According to r2SCAN+rVV10, CsEr6CI12 in R-3 has an absolute local spin moment on C with SOC included and 4f moments omitted of 0.18 Bohr magnetons.
According to r2SCAN+U, Ba2PrUO6 in I4/m has an absolute local spin moment on U with SOC included and 4f moments omitted of 0.89 Bohr magnetons.